Computed values

Crystal & Space group & System & Functional & Result \\
\hline
Cu3 Nb1 S2 Te2 & Cmm2, No. 35 & at 300 K & r2SCAN & κ$_{L}$ 5.3 W m-1 K-1; lattice contribution to thermal conductivity in the isotopically pure limit 5.4 W m-1 K-1; polycrystalline lattice thermal conductivity (100 nm grain size) 2.9 W m-1 K-1; lattice thermal diffusivity α$_{L}$ 3.2 mm²/s; ρc_v 1.64 MJ/(m³ K); heat-capacity-weighted anharmonic linewidth-to-frequency ratio in percent 1.7 \\
CuPt3O8 & R-3m & - & HSE06 & theoretical bandgap energy 0.0 eV \\
Mo1 Ni2 & Fd$\bar{3}$m, No. 227 & on the lattice of NbNi2 & PBEsol & lowest optical phonon frequency at Γ (imaginary shown as negative) 97.11 1/cm \\
Al1 B1 N2 & Pmn2$_{1}$, No. 31 & +2% biaxial strain in the (100) plane & PET-OMAD-S (machine-learned potential) & energy difference ΔE with respect to the unstrained lattice 12.02 meV/atom; direction-averaged in-plane stress σ$_{ip}$ (positive for tension) 11.59 GPa \\